Computed values

Q: What does DFT (r2SCAN) give for Y4CoIn [F-43m, cubic]?
A: The distance to the convex hull is 40 meV/atom, the cohesive energy of the solid is 4.21 eV/atom, the density of states at the Fermi level is 0.49 per eV per atom, the unrenormalised electronic heat capacity coefficient is 6.90 mJ/(mol K²) and the density is 5.62 g/cm^3.

Task: estimate the DFT (r2SCAN) result for LaCo3Cu2 [P6/mmm, hexagonal].
Answer: distance to the convex hull 58 meV/atom, cohesive energy of the solid 4.36 eV/atom, density of states at the Fermi level 0.35 per eV per atom, unrenormalised electronic heat capacity coefficient 4.92 mJ/(mol K²) and density 8.21 g/cm^3